Simulation summary

r²SCAN gives La3HfP4 in Cmmm an E_form of -1.66 eV/atom.